{"compound": "rhombohedral FeSO₃", "space_group": "R3̄", "system": "temperature: 300 K", "method": "r2SCAN+U", "phonon thermal conductivity [W m-1 K-1]": 2.3, "phonon thermal conductivity of the isotopically pure crystal [W m-1 K-1]": 2.3, "lattice contribution to the thermal conductivity with 100 nm grains [W m-1 K-1]": 1.9, "lattice thermal diffusivity αL [mm²/s]": 0.93, "isochoric heat capacity per unit volume [MJ/(m³ K)]": 2.42, "heat-capacity-weighted anharmonic phonon linewidth as a percentage of frequency": 3.3}